Simulation summary

DFT (r2SCAN) run on Sr2Cu15Ga2 (space group R-3m) finished: strontium electric field gradient (V_zz) = 2.57 ×10²¹ V/m², asymmetry parameter of the electric field gradient at Sr = 0.00, unsigned quadrupole coupling constant (QCC) of Sr = 18.9 MHz, highest-frequency Sr NQR line = 3.15 MHz, gallium electric field gradient (V_zz) = -2.93 ×10²¹ V/m², asymmetry parameter of the electric field gradient at Ga = 0.00
DFT (r2SCAN) run on SrPt2P2 (space group P4/nmm) finished: strontium electric field gradient (V_zz) = -0.99 ×10²¹ V/m², asymmetry parameter of the electric field gradient at Sr = 0.00, unsigned quadrupole coupling constant (QCC) of Sr = 7.31 MHz, highest-frequency Sr NQR line = 1.22 MHz
DFT (r2SCAN) run on LaPtZn2Al (space group Imm2) finished: lanthanum electric field gradient (V_zz) = 10.4 ×10²¹ V/m², asymmetry parameter of the electric field gradient at La = 0.18, unsigned quadrupole coupling constant (QCC) of La = 51.7 MHz, highest-frequency La NQR line = 11.0 MHz, aluminum electric field gradient (V_zz) = 1.55 ×10²¹ V/m², asymmetry parameter of the electric field gradient at Al = 0.83
DFT (r2SCAN) run on La3Ag2Au4 (space group C2/m) finished: silver electric field gradient (V_zz) = 13.2 ×10²¹ V/m², asymmetry parameter of the electric field gradient at Ag = 0.14
DFT (r2SCAN) run on HfFe4P2 (space group P42/mnm) finished: phosphorus electric field gradient (V_zz) = 0.63 ×10²¹ V/m², asymmetry parameter of the electric field gradient at P = 0.42
DFT (r2SCAN) run on LaRhAg (space group Cmcm) finished: lanthanum electric field gradient (V_zz) = -4.23 ×10²¹ V/m², asymmetry parameter of the electric field gradient at La = 0.62, unsigned quadrupole coupling constant (QCC) of La = 21.0 MHz, highest-frequency La NQR line = 4.33 MHz, rhodium electric field gradient (V_zz) = -9.24 ×10²¹ V/m², asymmetry parameter of the electric field gradient at Rh = 0.88
DFT (r2SCAN) run on η-W3Fe3C finished: tungsten electric field gradient (V_zz) = -15.5 ×10²¹ V/m², asymmetry parameter of the electric field gradient at W = 0.94, carbon electric field gradient (V_zz) = -0.12 ×10²¹ V/m², asymmetry parameter of the electric field gradient at C = 0.00
DFT (r2SCAN) run on Hf2WIn (space group P4/mmm) finished: hafnium electric field gradient (V_zz) = 4.36 ×10²¹ V/m², asymmetry parameter of the electric field gradient at Hf = 0.00, unsigned quadrupole coupling constant (QCC) of Hf = 355 MHz, highest-frequency Hf NQR line = 76.2 MHz, tungsten electric field gradient (V_zz) = 26.7 ×10²¹ V/m², asymmetry parameter of the electric field gradient at W = 0.00
DFT (r2SCAN) run on BaSrCu2Sn4 (space group Amm2) finished: barium electric field gradient (V_zz) = -3.73 ×10²¹ V/m², asymmetry parameter of the electric field gradient at Ba = 0.63, unsigned quadrupole coupling constant (QCC) of Ba = 21.3 MHz, highest-frequency Ba NQR line = 11.3 MHz, strontium electric field gradient (V_zz) = -1.50 ×10²¹ V/m², asymmetry parameter of the electric field gradient at Sr = 0.56
DFT (r2SCAN) run on Y2PdAg3 (space group Pmm2) finished: palladium electric field gradient (V_zz) = 6.93 ×10²¹ V/m², asymmetry parameter of the electric field gradient at Pd = 0.65, unsigned quadrupole coupling constant (QCC) of Pd = 111 MHz, highest-frequency Pd NQR line = 31.0 MHz
DFT (r2SCAN) run on Ac2IF5 (space group Immm) finished: actinium electric field gradient (V_zz) = 22.7 ×10²¹ V/m², asymmetry parameter of the electric field gradient at Ac = 0.14, iodine electric field gradient (V_zz) = -14.1 ×10²¹ V/m², asymmetry parameter of the electric field gradient at I = 0.88, unsigned quadrupole coupling constant (QCC) of I = 235 MHz, highest-frequency I NQR line = 63.5 MHz
DFT (r2SCAN) run on Cs3Ag2HgF9 (space group P-3m1) finished: silver electric field gradient (V_zz) = 3.45 ×10²¹ V/m², asymmetry parameter of the electric field gradient at Ag = 0.02